First-principles data

When Hf3RhC (space group Cmcm) is calculated with r2SCAN, the energy above the hull (EAH) is 34 meV per atom, the cohesive energy E_c is 7.24 eV/atom, the density of states at the Fermi level is 0.91 per eV per atom, the band value of the electronic specific heat coefficient is 10.75 mJ/(mol K²), the density is 12.94 g/cm3 and the energy of formation including the spin-orbit interaction is -0.816 eV/atom.
When cubic nickel disilicide (NiSi2) (space group Fm-3m, no. 225) ((111) in-plane biaxial strain of +2.4%) is calculated with PBEsol+DMFT, the electronic specific heat coefficient C_el/T is 2.262 mJ/(mol K²).
When rhombohedral ordered Ge0.5Si0.5C (space group R3m, no. 160) is calculated with PBEsol, the minimum optical phonon frequency ω_min at the Γ point (imaginary modes negative) is 202.3 cm⁻¹, the average linear thermal expansion coefficient at 300 K is 2.978 ×10⁻⁶ K⁻¹, the linear thermal expansivity normal to the c-axis at 300 K is 2.984 ×10⁻⁶ K⁻¹, the α_c at 300 K is 2.967 ×10⁻⁶ K⁻¹, the thermodynamic Grüneisen parameter γ_th at 300 K is 0.806 and the C_P(T = 300 K) is 30.24 J/(mol K).
We ran PBEsol+DMFT on trigonal TaVN (space group P-3m1, no. 164) and found that its electronic specific heat coefficient C_el/T is 4.080 mJ/(mol K²).
We ran r2SCAN+rVV10 on Y3As2 (space group P-3m1) and found that its energy above the hull (EAH) is 72 meV per atom, its cohesive energy E_c is 5.22 eV/atom, its density of states at the Fermi level is 0.44 per eV per atom, its band value of the electronic specific heat coefficient is 5.25 mJ/(mol K²) and its density is 5.07 g/cm3.
We ran r2SCAN+rVV10 on monoclinic CaTeS2Br (space group P21/m, no. 11) and found that its energy above the hull (EAH) is 100 meV per atom, its cohesive energy E_c is 3.56 eV/atom, its density of states at the Fermi level is 0.08 per eV per atom, its band value of the electronic specific heat coefficient is 0.95 mJ/(mol K²), its density is 2.98 g/cm3 and its energy of formation including the spin-orbit interaction is -1.083 eV/atom.
When tetragonal TiNi4S4 (space group I-42m, no. 121) is calculated with PBEsol+DMFT, the electronic specific heat coefficient C_el/T is 36.774 mJ/(mol K²).
We ran r2SCAN, harmonic on rhombohedral MnCo4Al5 (space group R-3m, no. 166) and found that its edge wavenumber ratio ν_high/ν_low for the first gap in the r2SCAN lattice vibration spectrum (1 in the absence of a gap) is 1.08, its zero-point energy E_ZP from r2SCAN phonons is 49.1 meV per atom and its vibrational entropy S_vib at 298 K (r2SCAN) is 223 J/(mol K).